DFT results

r2SCAN meta-GGA gives Ni₁₁SiY [C2/m] a site moments (Y) of -0.07 μB.

HSE06 hybrid DFT predicts that Mg4ZnO5 [P-1] has a calculated band gap of 5.43 eV.

HSE06 hybrid DFT gives AlITe [C2/m] a calculated least direct gap of 2.43 eV, a calculated band gap with spin-orbit coupling of 2.13 eV and a calculated least direct gap with spin-orbit coupling of 2.14 eV.

PET-OMAD-S+D3(BJ) (machine-learned potential) predicts that Ca₂NaOP [P4/mmm] has a lowest optical phonon at the zone centre (negative if imaginary) of 89.45 cm⁻¹.

r2SCAN meta-GGA predicts that a (101̄0) slab of w-indium(III) nitride (terminated by InN over InN) has an outer atoms move out from slab middle (In) of -0.27 Å and an outer atoms move out from slab middle (N) of -0.01 Å.

r2SCAN meta-GGA predicts that Y4CoPd3 [Pmm2] has a log moment slope with log volume of 1.87 and a hydrostatic bulk modulus of 78.6 GPa.

r2SCAN meta-GGA predicts that AgNiS₃Sb [P2₁2₁2₁] has an energy above hull of 33 meV/atom, a cohesive energy of 3.46 eV/atom, a density of 5.00 g/cm³ and a formation energy with spin-orbit coupling of -0.301 eV/atom.

r²SCAN+rVV10 gives cubic ZrMo₂(111) on top of MgCu2-type ScNi₂(111) a work of separation of 4.89 J/m², a shortest distance across of 2.45 Å and a contact potential of -0.14 eV.

HSE06 hybrid DFT predicts that Al on Zn's site next to Mg on Zn's site in InGaZnO4 [P2/m] (an ordered alloy) has a binding energy (positive if they attract) (Fermi level at the valence band's top) of 0.01 eV, a binding energy (positive if they attract) (Fermi level at mid-gap) of 0.01 eV, a binding energy (positive if they attract) (Fermi level at the conduction band's bottom) of 0.01 eV and a binding energy (positive if they attract) (between neutral defects) of 0.01 eV.

r²SCAN+rVV10 predicts that Tl(0001)/La-terminated La₂SiO₅(010) (X1 oxyorthosilicate type) has a spacing of 2.67 Å.

r²SCAN+D3(BJ) gives a 2D form of lanthanum(II) bromide [R3m] (1 layer) a density of states within about 0.2 eV of the Fermi level of 1.472 states/eV per atom.

r²SCAN+rVV10 gives cubic BaF₂(111) on top of tetragonal SnO(001) a work of separation of 0.250 J/m², a shortest distance across of 3.52 Å and an interface dipole of -0.0410 eV.

r2SCAN meta-GGA predicts that GaGeNi₆ [P4/mmm] has a states at the Fermi level per eV per atom of its element (Ni 3d) of 0.78, a states at the Fermi level per eV per atom of its element (Ga 4s) of 0.058, a states at the Fermi level per eV per atom of its element (Ga 4p) of 0.051, a states at the Fermi level per eV per atom of its element (Ge 4s) of 0.009 and a states at the Fermi level per eV per atom of its element (Ge 4p) of 0.086.

PET-MAD-S 1.6+D3(BJ) (machine-learned potential) gives MgCd2S2Se [Imm2] a volume of 25.1 Å³ per atom.

r2SCAN meta-GGA gives Hf3ZrCo2 [Pmc21] a states at the Fermi level per eV per atom of its element (Hf 5d) of 0.64, a states at the Fermi level per eV per atom of its element (Zr 4d) of 0.72 and a states at the Fermi level per eV per atom of its element (Co 3d) of 0.55.

r²SCAN+rVV10 with HSE06 band edges predicts that interstitial Co in 2H-WS2 [P63/mmc] has a transition level above valence band (+1/0) of 0.58 eV, a transition level below conduction band (+1/0) of 0.99 eV, a transition level above valence band (0/-1) of 0.89 eV and a transition level below conduction band (0/-1) of 0.69 eV.

r²SCAN+rVV10 predicts that non-crystalline C:H (53 at.% C and 47 at.% H, 1.506 g/cc) (remark: a learned potential made the glass) has a Cahill-Pohl minimum thermal conductivity at 300 K of 1.6 W/(m K), a Cahill-Pohl minimum thermal conductivity at high temperature of 2.0 W/(m K), a longitudinal speed of sound of 6.75 km/s and a transverse speed of sound of 3.63 km/s.

r2SCAN meta-GGA gives CsGa2P5O16 [Pc] a hole mass (at 3° from c) of 7.2 m_e and a hole mass (along b) of 10 m_e.

r2SCAN meta-GGA predicts that a (0001) slab of B₂CsO₆Ta [R3̄m] (remark: may be polar) has a surface energy of 0.93 J/m².

HSE06 hybrid DFT gives Ca₂CuS₅U [Cmc2₁] a calculated least direct gap of 1.66 eV.

r2SCAN meta-GGA gives Ca₂HfO₆Ti [I4/m] a volume of 12.0 Å³ per atom.

r2SCAN meta-GGA gives AlPd₂₄Y₈ [Pm3̄m] a permittivity at 633 nm (ε1) of 9.5 and a permittivity at 633 nm (ε2) of 29.

PET-OMat-S (machine-learned potential) gives a Se dopant on a P site in Co₂LaPSi [I4mm] (1 in 5) a substitution energy of 0.69 eV.

r2SCAN meta-GGA gives HfY₇ [Fm3̄m] a sizes of spin moments (with spin-orbit coupling, Hf) of 0.88 μB.